| Formula | Space group | Case | Functional | Remark | Result |
|---|---|---|---|---|---|
| BaAg2SiSe4 | I222 | - | r²SCAN+rVV10 | - | average on-site IFC (Ag) 50 N/m; average on-site IFC (Ba) 59 N/m; average on-site IFC (Si) 242 N/m; average on-site IFC (Se) 119 N/m |
| InZr2C MAX phase | - | - | DFT (r2SCAN) | - | unscreened plasma energy ħω_pl 3.8 eV; square root of the mean-square Fermi velocity 0.63 ×10⁶ m/s; D(EF) including both spins 0.26 per eV per atom; electron–phonon mass-enhancement parameter λ 0.18; transport electron-phonon coupling constant 0.21; phonon energy ħω where cumulative λtr(ω) reaches λtr/2 22 meV |
| AgRb2PS4 | P-1, No. 2 | - | r²SCAN+rVV10 | - | bulk modulus under hydrostatic loading 21.6 GPa |
| Sn2CaS3 | I4/mmm, No. 139 | - | DFT (r2SCAN) | - | atomic volume 24.3 Å3/atom |
| Ag2CuPuCl8 | P-1 | - | r²SCAN+rVV10 | - | size of the spin moment per copper atom with spin-orbit interaction included 0.50 μB; size of the spin moment per plutonium atom with spin-orbit interaction included 3.75 μB |
| Zn2Ca3Sb4 | C2/m, No. 12 | - | r²SCAN+rVV10 | - | orbital-resolved DOS at EF for Ca 3d (eV⁻¹ per Ca atom) 0.24; orbital-resolved DOS at EF for Zn 3d (eV⁻¹ per Zn atom) 0.011; orbital-resolved DOS at EF for Sb 5s (eV⁻¹ per Sb atom) 0.026; orbital-resolved DOS at EF for Sb 5p (eV⁻¹ per Sb atom) 0.59 |
| Ba2La4CuPtO10 | Cmmm | - | DFT (r2SCAN) | - | distance to the convex hull 1 meV atom⁻¹; atomisation energy per atom 6.10 eV atom⁻¹; density 7.43 g/cc; DFT+SOC formation energy -2.892 eV atom⁻¹ |
| Cu3MgSr2Ge4 | P-4m2, No. 115 | - | DFT (r2SCAN) | - | calculated electronic band gap 0.00 eV |
| TiNiLu2O6 | R-3, No. 148 | - | r²SCAN+U | - | Néel transition temperature 9.9 K; TMF 13 K; Curie–Weiss temperature -17 K; energy span of the magnon dispersion 3.9 meV; maximum spin-wave velocity 2.6 km/s |
| CoTi4Ge | P4/mcc, No. 124 | - | DFT (r2SCAN) | - | dip position in the reflection spectrum 490 nm; reflectance R(λ_dip) 49 % |
| Ba2AlNbO6 | Fm-3m | +2% biaxial strain in the (111) plane | LAK | doubtful: the result may have an error that comes from the set-up or the analysis | hole effective mass mh* harmonically averaged over directions 1.333 m₀ |
| silicon niobium tantalum lead oxide glass (Si0.34Nb0.33Ta0.28Pb0.05O2.255) | - | - | r²SCAN+rVV10 | a learned potential made the glass; this method failed its lab check; its conductivities tend to be low | Allen–Feldman thermal conductivity κAF at room temperature 0.623 W/(m K); heat diffusivity at room temperature 0.328 mm²/s |
| MoMgN2 | P63/mmc, No. 194 | - | DFT (r2SCAN) | - | pressure dependence ∂νi/∂P of the highest-frequency vibration 3.4 cm-1/GPa; −∂ln ν/∂ln V for the topmost phonon mode 1.13; smallest Gruneisen parameter of phonon modes at 50 cm-1 and above 1.05; K 264 GPa |
| Bi4Cu3Tm3 | I-43d, No. 220 | - | hybrid DFT (HSE06) | 4f levels left out | calculated electronic band gap 0.72 eV |
| Pr2O2Te (praseodymium oxytelluride) | I4/mmm, No. 139 | - | DFT (r2SCAN) | - | B/G 2.04; longitudinal wave velocity 4.34 km/s; transverse sound velocity 2.36 km/s; average sound speed v_avg 2.63 km/s; T_Debye 280 K; glass limit of κ_lat 0.64 W/(m K) |
| MnAl3 | P42/mnm | +1.6% biaxial strain in the (001) plane | PET-OMat-S (machine-learned potential) | - | atomic volume 16.4 Å3/atom |